DFT results

| Formula | Symmetry | Case | Theory | Remark | Result | observed |
|---|---|---|---|---|---|---|
| chalcopyrite BeGeN2 | - | point defect Ge_N | HSE06 | - | transition level above valence band (0/-1) 2.90 eV; transition level below conduction band (0/-1) 1.56 eV | - |
| AgVF6 | C2/m, no. 12 | under uniaxial strain of +2% in the [010] direction, other dimensions fixed | PBEsol | - | lowest optical phonon at the zone centre (negative if imaginary) -25.07 cm⁻¹ | - |
| CaNb2O6 (calcium metaniobate) | C2/m, no. 12 | - | PBEsol | - | static dielectric constant 16.1 | CaNb2O6 (Pbcn): static permittivity = 22.8 (298 K, component 11, at 5-500 kHz) |
| TixV1−xAl3 (x = 0.75) | I4/mmm, no. 139 | substitutionally disordered alloy | r2SCAN | - | mean nearest neighbour distances (Ti–Al) 2.80 Å; mean nearest neighbour distances (V–Al) 2.78 Å | - |
| NiRu2Ge2 | P4/mbm | at 5 GPa | r2SCAN | - | lattice constant a 6.829 Å; lattice constant c 2.902 Å; density 9.966 g/cm³; mean distance to the nearest neighbour 2.454 Å; mean distance from the Ru site to its 13 nearest neighbours 2.729 Å | - |
| MnFeGaO4 | Imma | temperature: 300 | HSE06 | without scattering by spins | lattice thermal conductivity in its best direction at 300 K by the Boltzmann equation in HSE06 16.60 W/(m K); mean lattice thermal conductivity with one isotope of each element at 300 K by the Boltzmann equation in HSE06 16.31 W/(m K); lattice thermal conductivity along a at 300 K by the Boltzmann equation in HSE06 16.20 W/(m K); lattice thermal conductivity along b at 300 K by the Boltzmann equation in HSE06 16.60 W/(m K); lattice thermal conductivity along c at 300 K by the Boltzmann equation in HSE06 15.95 W/(m K) | - |
| Mn2ScInO6 | R3, no. 146 | - | r2SCAN+U | - | mean Bader basin volume (Mn) 8.1 Å³; mean Bader basin volume (Sc) 8.5 Å³; mean Bader basin volume (In) 11.9 Å³; mean Bader basin volume (O) 12.5 Å³ | - |
| ZrAgInSn | Pmmm, no. 47 | - | PBEsol | - | lowest optical phonon at the zone centre (negative if imaginary) 90.82 cm⁻¹; electron-phonon coupling constant λ 0.328; electrons' mean free path at 300 K 10.88 nm | - |
| Ba2CdF6 | P-3m1, no. 164 | - | r2SCAN | - | static dielectric constant 28.3 | - |
| TiVRhAl | F-43m | - | r2SCAN + spin-orbit coupling | - | spin magnetisation 0.60 T | - |
| ScHfTaO6 | P4_2nm, no. 102 | ε_[100] = +4.5%, uniaxial | CAM-B3LYP | - | calculated band gap 8.18 eV | - |
| Zn2P2S6 | C2/m | - | B3LYP | it relaxed far from the starting structure | formation energy -0.47 eV/atom | - |
| CaAg2S2 | P-3m1, no. 164 | hole transport | HSE06 + spin-orbit coupling | - | highest power factor over relaxation time (300 K) 16 ×10¹⁰ W/(m K² s); highest power factor over relaxation time (600 K) 42 ×10¹⁰ W/(m K² s); highest power factor over relaxation time (900 K) 70 ×10¹⁰ W/(m K² s) | - |
| HgInF6 | P-1 | - | r2SCAN | - | mean electron effective mass 22.00 m_e | - |
| ZnInPS | R3m, no. 160 | point defect S_P, defect formation energy minimized over growth conditions | r2SCAN with HSE06 band edges | - | formation energy with Fermi level in mid gap -0.07 eV | - |
| Ag3(NO3)2(N3) | Cmc2_1, no. 36 | (110) surface plane, terminated by O over O, N (out of AgNO), AgO (out of AgNO) and AgNO2, from the bulk band edges | HSE06 | - | surface electron affinity 3.62 eV | - |
| HfTe2S | P21/m | - | r2SCAN+D3(BJ) | - | density 7.630 g/cm³; mean distance to the nearest neighbour 2.701 Å; lattice constant a 5.458 Å; lattice constant b 3.781 Å; lattice constant c 10.03 Å; β of the conventional cell 101.6 ° | - |
| Sr2Ag5In4 | Fmmm, no. 69 | - | r2SCAN | - | quadrupole coupling size (In) 215 MHz; highest NQR line (In) 35.7 MHz | - |
| Na8GeAs4 | Fd-3m, no. 227 | hole self-trapping | r2SCAN | - | trapping energy 0.11 eV | - |
| LaMgAuP2 | P3m1, no. 156 | 300 K | r2SCAN | - | frequency below which heat is carried in 100 nm grains (50%) 93 cm-1; frequency below which heat is carried in 100 nm grains (90%) 186 cm-1 | - |
| Ag8SiTe6 | Pmn2_1, no. 31 | - | r2SCAN+rVV10 shifted to the HSE06 gap | - | refractive index at long wavelengths 3.20; electronic permittivity 10.2; refractive index at 589 nm 3.76; birefringence at long wavelengths 0.084; birefringence at 589 nm 0.121; onset of direct absorption at 1 per μm 1.27 eV | - |
| La4O4Se2S(010) surface | Amm2, no. 38 | terminated by S (out of La4O4Se2S) over La4O4S (out of La4O4Se2S) and La4O4Se2S, from the bulk band edges | HSE06 | - | surface ionization energy 5.31 eV | - |
| Sn2(BF4)F3 | Pnma, no. 62 | - | r2SCAN + spin-orbit coupling | - | valence spin splitting 0.00 meV; valence spin splitting coefficient α 0.00 eV Å; conduction spin splitting 0.00 meV; conduction spin splitting coefficient α 0.00 eV Å | - |
| MgRhAl4 | Pmma | - | r2SCAN | - | bulk modulus 94 GPa | - |
| VWRhPt | Pmmm, no. 47 | sheared by +4.5% between the [100] and [001] axes | GAM | - | density of states within about 0.2 eV of the Fermi level 0.602 states/eV per atom; mean Fermi velocity 5.126 10⁵ m/s; energy relative to the unstrained cell 19.04 meV/atom; shear stress 9.364 GPa | - |
| Cu3Ag | Pmma, no. 51 | - | r2SCAN | - | phonon-limited resistivity at 300 K 2.3 μΩ cm | - |
| Ca3AuN | Pm-3m | - | r2SCAN | - | lowest optical phonon at the zone centre (negative if imaginary) 71.91 cm⁻¹ | - |
| Na3Np3PuS8 | R-3m, no. 166 | - | r2SCAN | - | mean Bader charge (Na) 0.87 e; mean Bader charge (Np) 1.93 e; mean Bader charge (Pu) 1.83 e; mean Bader charge (S) -1.28 e | - |
| AgCuHgSiS4 | I-4, no. 82 | hole transport | r2SCAN + spin-orbit coupling | The undoped crystal's own electrons and holes change the coefficient by 10 μV/K or more up to 10¹⁸ per cm³ at 600 K and up to 10¹⁹ at 900 K, and the second set's often at heavier doping and lower temperature too. Those values, of which some even have their sign reversed, hang on the gap, and on giving electrons and holes the same relaxation time. r2SCAN usually makes a gap too narrow. HSE06 gives these bands a gap of 1.45 eV | highest power factor over relaxation time (300 K) 28 ×10¹⁰ W/(m K² s); highest power factor over relaxation time (600 K) 53 ×10¹⁰ W/(m K² s); highest power factor over relaxation time (900 K) 60 ×10¹⁰ W/(m K² s) | - |
| CaTiBi3 | Pbcm | - | r2SCAN+rVV10 | - | states at the Fermi level per eV per atom of its element (Ca 3d) 0.27; states at the Fermi level per eV per atom of its element (Ti 3d) 0.81; states at the Fermi level per eV per atom of its element (Bi 6s) 0.024; states at the Fermi level per eV per atom of its element (Bi 6p) 0.36 | - |
| ordered Hf0.5Zr0.5O2 | P2_1, no. 4 | point defect V_O, 2a site (0.43, 0.14, 0.37), most favorable growth conditions for the defect | r2SCAN with HSE06 band edges | further charges may be stable | formation energy with Fermi level in mid gap -0.65 eV | - |
| Tl2AgCrBr6 | P2_1/c, no. 14 | - | r2SCAN+U+rVV10 | - | quadrupole coupling size (Cr) 0.711 MHz; highest NQR line (Cr) 0.361 MHz | - |